KLi₂P in Pmmn by r2SCAN, harmonic → upper-to-lower edge frequency ratio of the lowest phonon band gap (r2SCAN, 1 if no gap) 1, r2SCAN ZPE 45.9 meV per atom, DFT (r2SCAN) vibrational entropy at T = 298 K 108.4 J/(mol K)
CaNiO₂ in R-3m by harmonic phonons (r2SCAN, with PBEsol+U's Born charges) → upper-to-lower edge frequency ratio of the lowest phonon band gap (r2SCAN, 1 if no gap) 1, r2SCAN ZPE 58.5 meV per atom, DFT (r2SCAN) vibrational entropy at T = 298 K 76.8 J/(mol K), harmonic heat capacity at 298 K by r2SCAN 81.6 J/(mol K), r2SCAN harmonic volumetric specific heat at 298 K 3.06 MJ/(m³·K)
AuLa₂NaO₆ in P2₁/c, element: Au by r2SCAN, harmonic → upper-to-lower edge frequency ratio of the lowest phonon band gap (r2SCAN, 1 if no gap) 1.04, r2SCAN ZPE 57.4 meV per atom, DFT (r2SCAN) vibrational entropy at T = 298 K 227 J/(mol K), centroid of the Au-projected phonon DOS calculated with r2SCAN 201 1/cm, Au-sublattice mean force constant at the r2SCAN level 765 N/m, RMS displacement of Au along one axis at 0 K (r2SCAN) 0.0258 Å
Os₂Pa in C222₁ by r2SCAN, harmonic → upper-to-lower edge frequency ratio of the lowest phonon band gap (r2SCAN, 1 if no gap) 1, r2SCAN ZPE 20.0 meV per atom, DFT (r2SCAN) vibrational entropy at T = 298 K 132.3 J/(mol K)
Ag₄Al₃Cd₂ in R3m by r2SCAN, harmonic → upper-to-lower edge frequency ratio of the lowest phonon band gap (r2SCAN, 1 if no gap) 1, r2SCAN ZPE 25.2 meV per atom, DFT (r2SCAN) vibrational entropy at T = 298 K 354.6 J/(mol K)
CrN₂Ti in R-3m by r2SCAN, harmonic → upper-to-lower edge frequency ratio of the lowest phonon band gap (r2SCAN, 1 if no gap) 1.2, r2SCAN ZPE 73.5 meV per atom, DFT (r2SCAN) vibrational entropy at T = 298 K 60.4 J/(mol K), r2SCAN harmonic volumetric specific heat at 298 K 3.31 MJ/(m³·K)
Cu₅Y₃ in Cmcm by r2SCAN, harmonic → upper-to-lower edge frequency ratio of the lowest phonon band gap (r2SCAN, 1 if no gap) 1, r2SCAN ZPE 24.4 meV per atom, DFT (r2SCAN) vibrational entropy at T = 298 K 312.0 J/(mol K)
S₂Sc₄Sn in Cmcm by r2SCAN, harmonic → upper-to-lower edge frequency ratio of the lowest phonon band gap (r2SCAN, 1 if no gap) 1.22, r2SCAN ZPE 38.7 meV per atom, DFT (r2SCAN) vibrational entropy at T = 298 K 203.7 J/(mol K)
AsOsP in Pmn2₁ by r2SCAN, harmonic → upper-to-lower edge frequency ratio of the lowest phonon band gap (r2SCAN, 1 if no gap) 1.05, r2SCAN ZPE 46.9 meV per atom, DFT (r2SCAN) vibrational entropy at T = 298 K 72.9 J/(mol K)
BeS₄Zn₃ in I-42m by r2SCAN, harmonic → upper-to-lower edge frequency ratio of the lowest phonon band gap (r2SCAN, 1 if no gap) 1.25, r2SCAN ZPE 48.0 meV per atom, DFT (r2SCAN) vibrational entropy at T = 298 K 204.0 J/(mol K)
La12Ni6Pb in Im-3 by r2SCAN, harmonic → upper-to-lower edge frequency ratio of the lowest phonon band gap (r2SCAN, 1 if no gap) 1, r2SCAN ZPE 14.5 meV per atom, DFT (r2SCAN) vibrational entropy at T = 298 K 998 J/(mol K)
Sr3Ge2O7 in P21/c by r2SCAN+rVV10, harmonic → upper-to-lower edge frequency ratio of the lowest phonon band gap (r2SCAN, 1 if no gap) 1.03, r2SCAN ZPE 61.9 meV per atom, DFT (r2SCAN) vibrational entropy at T = 298 K 277 J/(mol K)
BaHgSe₂ in Pmc2₁, element: Hg by r2SCAN+rVV10, harmonic → upper-to-lower edge frequency ratio of the lowest phonon band gap (r2SCAN, 1 if no gap) 1.22, r2SCAN ZPE 18.5 meV per atom, DFT (r2SCAN) vibrational entropy at T = 298 K 191.2 J/(mol K), centroid of the Hg-projected phonon DOS calculated with r2SCAN 65 1/cm, Hg-sublattice mean force constant at the r2SCAN level 90 N/m, RMS displacement of Hg along one axis at 0 K (r2SCAN) 0.0442 Å
RhSiY₂ in Amm2 by r2SCAN, harmonic → upper-to-lower edge frequency ratio of the lowest phonon band gap (r2SCAN, 1 if no gap) 1.3, r2SCAN ZPE 28.9 meV per atom, DFT (r2SCAN) vibrational entropy at T = 298 K 142.8 J/(mol K)
Ba₂CuO₄Sc in P4/mmm by r2SCAN, harmonic → upper-to-lower edge frequency ratio of the lowest phonon band gap (r2SCAN, 1 if no gap) 1.07, r2SCAN ZPE 48.9 meV per atom, DFT (r2SCAN) vibrational entropy at T = 298 K 220.0 J/(mol K)
BBe₂CuS₄ in I-4 by r2SCAN, harmonic → upper-to-lower edge frequency ratio of the lowest phonon band gap (r2SCAN, 1 if no gap) 1.13, r2SCAN ZPE 68.9 meV per atom, DFT (r2SCAN) vibrational entropy at T = 298 K 140.0 J/(mol K)
CsGa₄Sb₂Sc₂Si₁₀Zr₁₄ in Cmmm by r2SCAN, harmonic → upper-to-lower edge frequency ratio of the lowest phonon band gap (r2SCAN, 1 if no gap) 1, r2SCAN ZPE 39.2 meV per atom, DFT (r2SCAN) vibrational entropy at T = 298 K 937 J/(mol K)
GeNi₂ in P2₁/m by r2SCAN, harmonic → upper-to-lower edge frequency ratio of the lowest phonon band gap (r2SCAN, 1 if no gap) 1, r2SCAN ZPE 34.7 meV per atom, DFT (r2SCAN) vibrational entropy at T = 298 K 91.5 J/(mol K)
thortveitite-type In₂O₇Si₂ by r2SCAN, harmonic → upper-to-lower edge frequency ratio of the lowest phonon band gap (r2SCAN, 1 if no gap) 1.03, r2SCAN ZPE 85.2 meV per atom, DFT (r2SCAN) vibrational entropy at T = 298 K 184 J/(mol K)
GaLuO₃ in P6₃cm by r2SCAN, harmonic → upper-to-lower edge frequency ratio of the lowest phonon band gap (r2SCAN, 1 if no gap) 1.01, r2SCAN ZPE 64.6 meV per atom, DFT (r2SCAN) vibrational entropy at T = 298 K 97.0 J/(mol K)
AgCu₂PS₄ in I-42m by r2SCAN, harmonic → upper-to-lower edge frequency ratio of the lowest phonon band gap (r2SCAN, 1 if no gap) 1.25, r2SCAN ZPE 40.3 meV per atom, DFT (r2SCAN) vibrational entropy at T = 298 K 253.6 J/(mol K)
CsI₃Sr in Cmcm by r2SCAN, harmonic → upper-to-lower edge frequency ratio of the lowest phonon band gap (r2SCAN, 1 if no gap) 1, r2SCAN ZPE 12.0 meV per atom, DFT (r2SCAN) vibrational entropy at T = 298 K 288.0 J/(mol K)
O₄ThV in I4₁/amd by harmonic phonons (r2SCAN, with PBEsol+U's Born charges) → upper-to-lower edge frequency ratio of the lowest phonon band gap (r2SCAN, 1 if no gap) 1.03, r2SCAN ZPE 63.2 meV per atom, DFT (r2SCAN) vibrational entropy at T = 298 K 132.6 J/(mol K), harmonic heat capacity at 298 K by r2SCAN 116.4 J/(mol K)
ordered Cd₀.₂₅Zn₀.₇₅O in P3m1 by r2SCAN, harmonic → upper-to-lower edge frequency ratio of the lowest phonon band gap (r2SCAN, 1 if no gap) 1.43, r2SCAN ZPE 55.4 meV per atom, DFT (r2SCAN) vibrational entropy at T = 298 K 48.4 J/(mol K)
Ca₂O₁₀PbSi₂Sn in P-1 by r2SCAN, harmonic → upper-to-lower edge frequency ratio of the lowest phonon band gap (r2SCAN, 1 if no gap) 1.04, r2SCAN ZPE 76.8 meV per atom, DFT (r2SCAN) vibrational entropy at T = 298 K 286 J/(mol K)
Au₂BaSb₂ in P2₁/m by r2SCAN, harmonic → upper-to-lower edge frequency ratio of the lowest phonon band gap (r2SCAN, 1 if no gap) 1, r2SCAN ZPE 15.3 meV per atom, DFT (r2SCAN) vibrational entropy at T = 298 K 255.0 J/(mol K)
AlC₂Nb₃ in P6₃/mmc, element: Al by r2SCAN, harmonic → upper-to-lower edge frequency ratio of the lowest phonon band gap (r2SCAN, 1 if no gap) 1.09, r2SCAN ZPE 64.7 meV per atom, DFT (r2SCAN) vibrational entropy at T = 298 K 115.2 J/(mol K), centroid of the Al-projected phonon DOS calculated with r2SCAN 243 1/cm, Al-sublattice mean force constant at the r2SCAN level 103 N/m, RMS displacement of Al along one axis at 0 K (r2SCAN) 0.0534 Å
Fe₈PdRh₃ in Immm by r2SCAN, harmonic → upper-to-lower edge frequency ratio of the lowest phonon band gap (r2SCAN, 1 if no gap) 1, r2SCAN ZPE 36.4 meV per atom, DFT (r2SCAN) vibrational entropy at T = 298 K 343 J/(mol K)
Al₁₈Fe₈Si₅ in R-3 by r2SCAN, harmonic → upper-to-lower edge frequency ratio of the lowest phonon band gap (r2SCAN, 1 if no gap) 1.07, r2SCAN ZPE 51.3 meV per atom, DFT (r2SCAN) vibrational entropy at T = 298 K 704 J/(mol K)
Al₆Be₂Ru₃Sc in P6/mmm by r2SCAN, harmonic → upper-to-lower edge frequency ratio of the lowest phonon band gap (r2SCAN, 1 if no gap) 1.08, r2SCAN ZPE 52.0 meV per atom, DFT (r2SCAN) vibrational entropy at T = 298 K 270 J/(mol K)
Na3LiBe2F8 in C2/c by r2SCAN, harmonic → upper-to-lower edge frequency ratio of the lowest phonon band gap (r2SCAN, 1 if no gap) 1.05, r2SCAN ZPE 62.5 meV per atom, DFT (r2SCAN) vibrational entropy at T = 298 K 316 J/(mol K)
AsMnO₆Pt in P-31c by r2SCAN, harmonic → upper-to-lower edge frequency ratio of the lowest phonon band gap (r2SCAN, 1 if no gap) 1.03, r2SCAN ZPE 77.1 meV per atom, DFT (r2SCAN) vibrational entropy at T = 298 K 139.5 J/(mol K)